{"formula": "interface of YScO3 with LaAl0.25Sc0.75O3, pseudomorphic on PbTiO3(001)", "xc": "a dielectric-dependent hybrid + SOC", "hole barrier from the first layer into the second [eV]": -0.073, "theoretical first layer's gap [eV]": 6.743, "theoretical second layer's gap [eV]": 6.293}
{"formula": "YMgAgZn", "sg": "F-43m, cubic", "xc": "r2SCAN meta-GGA", "interband ε2 (3 eV)": 19, "interband ε2 (5 eV)": 6.0}
{"formula": "FeRhCu2", "sg": "P4/mmm, tetragonal", "xc": "PET-OMat-S (machine-learned potential)", "remark": "without LO-TO splitting", "top optical phonon [cm⁻¹]": 247}
{"formula": "double perovskite Sr2YbSbO6", "xc": "r2SCAN meta-GGA", "site moments (Yb) [μB]": 0.94}
{"formula": "ZnInSnN3", "sg": "Cc, monoclinic", "case": "oxygen substitutional on nitrogen", "xc": "the study of a defect (r2SCAN+rVV10, against HSE06's band edges)", "defect's formation energy in mid-gap, under the growth that favours it [eV]": -0.65}
{"formula": "MoNi3Zn2", "sg": "P4/mmm", "xc": "mBEEF", "energy of formation [eV per atom]": -0.16}
{"formula": "HfPt9Zn2", "sg": "P4/mmm, tetragonal", "xc": "r2SCAN meta-GGA", "states at the Fermi level per eV per atom of its element (Hf 5d)": 0.27, "states at the Fermi level per eV per atom of its element (Pt 5d)": 0.76, "states at the Fermi level per eV per atom of its element (Zn 3d)": 0.013}
{"formula": "SrCu4P3", "sg": "P4/mmm, tetragonal", "xc": "r2SCAN meta-GGA", "energy of formation [eV per atom]": -0.46}